DFT results

PET-MAD-S 1.6 (machine-learned potential) gives Ti₅Mo₃ [P4/mmm, tetragonal] a formation energy of -0.1 eV per atom.
r2SCAN meta-GGA gives Ca3Pd2Au2Ge4 [Immm] a formation energy of -0.7 eV per atom.
r2SCAN meta-GGA gives Lu₁₁Y₁₂ZrO₂₆(O₂)₁₁ [P1, triclinic] a formation energy of -3.2 eV per atom.
r2SCAN meta-GGA predicts that MgIn3Sn4 [P4/mmm] has a formation energy of 0.1 eV per atom.
r2SCAN+rVV10 gives C₁₈H₂₄N₂O₁₀S₂ [P-1, triclinic] a formation energy of -0.5 eV per atom.
revTPSS predicts that Ca₃Al₂Si₃O₁₂ [Ia-3d, cubic] has a formation energy of -3.1 eV per atom. In the lab, Ca3Al2Si3O12 (Ia-3d) shows a formation enthalpy of -6646 kJ/mol, or -3.4442 eV/atom (298 K).
r2SCAN meta-GGA gives Rb₂ClF₆ [I4/mmm, tetragonal] a formation energy of -1.7 eV per atom.
HSE06 hybrid DFT gives CuGaGe₂O₆ [R3, rhombohedral] a formation energy of -1.5 eV per atom.